CaPbMgTe3 (P3m1) by r²SCAN -> conventional cell volume 187.3 Å³, number of formula units Z 1, volume per atom 31.22 Å³
SrSnGe2S6 (C2/c) by r2SCAN+rVV10 -> conventional cell volume (40 atoms) 1005 Å³
half-Heusler MgNiBi (F-43m) by PET-OMat-S (machine-learned potential) -> conventional cell volume (Z = 4) 245.3 Å³
V3Te (I-42m) by GGA-PBEsol -> conventional cell volume 486.3 Å³, number of formula units Z 8
V2CrFe (Fm-3m) by GGA-PBEsol -> conventional cell volume 184.8 Å³, number of atoms in the cell 16
CuAu-I-type MnPd by r²SCAN -> conventional cell volume 29.38 Å³, number of formula units Z 1, volume per atom 14.69 Å³
AlHfN2F (P-6m2) by PET-MAD-S 1.6 (machine-learned potential) -> conventional cell volume 56.49 Å³, number of formula units Z 1, volume per atom 11.30 Å³
Mg3Zn5O8 (Pm) by GGA-PBEsol -> conventional cell volume 189.7 Å³, number of formula units Z 1
Pd8Ni3Pt (P1) by r²SCAN -> conventional cell volume (12 atoms) 170.5 Å³, volume per atom 14.21 Å³
Hf2V (P-6m2) by PW91 -> conventional cell volume (3 atoms) 58.54 Å³, volume per atom 19.51 Å³
PdAuZn (I4mm) by r2SCAN-L -> conventional cell volume (Z = 2) 93.87 Å³
Li2MgGeO4 (P4122) by r²SCAN -> conventional cell volume 279.0 Å³, number of atoms in the cell 32, volume per atom 8.720 Å³